1. Eu2Co2In in P4/mbm: PBE+U conventional cell volume (Z = 2) 232.2 Å³, volume per atom 23.22 Å³
2. SnSeHBr in #160: LDA conventional cell volume (hexagonal axes, 12 atoms) 222.8 Å³
3. In3As2Sb in Cm: PBEsol conventional cell volume (Z = 4) 727.1 Å³, volume per atom 30.29 Å³
4. CaCu2SiAs in I4mm: HSE06 conventional cell volume (10 atoms) 169.7 Å³
5. Rh3NaO6 in #63: r2SCAN conventional cell volume 529.2 Å³, number of atoms in the cell 40
6. HfSi5CGe5 in P3m1: PET-OMat-S (machine-learned potential) conventional cell volume 246.5 Å³, number of formula units Z 1, volume per atom 20.54 Å³
7. ZrCaO3 in #63: HSE06 conventional cell volume (Z = 4) 252.3 Å³
8. TaRb2I2Br4 in #69: r2SCAN+rVV10 conventional cell volume 1269 Å³, number of atoms in the cell 36
9. Cu6Rh in #166: r2SCAN conventional cell volume (hexagonal axes) 249.5 Å³, number of atoms in the cell 21
10. MgPt2Sc3 in #123: MS1 conventional cell volume 116.3 Å³, number of atoms in the cell 6, volume per atom 19.39 Å³
11. V5TaC4 in #83: r2SCAN conventional cell volume 97.94 Å³, number of formula units Z 1, volume per atom 9.793 Å³
12. NiSi in #5: r2SCAN conventional cell volume 178.4 Å³, number of atoms in the cell 16, volume per atom 11.15 Å³